DFT results

We ran r²SCAN with HSE06 band edges on a RhSi contact on Si(001), with S segregated at the interface (remark: this method failed its lab check) and found that its barrier height Φ_Bn is 0.57 eV and its barrier height Φ_Bp is 0.54 eV.
When a Ni3Sn4 contact on 4H-SiC(0001) is calculated with r²SCAN with HSE06 band edges (remark: this method failed its lab check), the barrier height Φ_Bn is 1.46 eV and the barrier height Φ_Bp is 1.68 eV.
When cubic La(110) on an orthorhombic Sr3SiO(100) substrate is calculated with r²SCAN+rVV10 with HSE06 band edges (remark: this method failed a lab check: a barrier's change between two metals on one substrate), the barrier height Φ_Bn is 0.56 eV and the barrier height Φ_Bp is 0.12 eV.
When Im-3m Li(100) on F-43m GaN(110) is calculated with r²SCAN+rVV10 with HSE06 band edges (remark: this method failed a lab check: a barrier's change between two metals on one substrate), the barrier height Φ_Bn is 0.967 eV and the barrier height Φ_Bp is 2.04 eV.
We ran r²SCAN+rVV10 with HSE06 band edges on cubic TbHg(100) on a cubic ZnAl2O4(100) substrate (remark: this method failed a lab check: a barrier's change between two metals on one substrate; 4f levels left out) and found that its barrier height Φ_Bn is 2.24 eV and its barrier height Φ_Bp is 3.80 eV.
When cubic Cr(111) on a hexagonal CdSe(10-10) substrate is calculated with r²SCAN+rVV10 with HSE06 band edges (remark: this method failed a lab check: a barrier's change between two metals on one substrate), the barrier height Φ_Bn is 0.238 eV and the barrier height Φ_Bp is 1.22 eV.
When a Ga contact on Ge(110) is calculated with r²SCAN with HSE06 band edges, the barrier height Φ_Bn is 0.73 eV and the barrier height Φ_Bp is -0.08 eV.
We ran r²SCAN+rVV10 with HSE06 band edges on hexagonal V2GaC(10-10) on a tetragonal AlInAs2(100) [zincblende (110)] substrate (remark: this method failed a lab check: a barrier's change between two metals on one substrate) and found that its barrier height Φ_Bn is 0.437 eV and its barrier height Φ_Bp is 0.961 eV.